With r2SCAN, we obtain for CuInTiO4 [R3m] a volume of 13.2 Å³ per atom.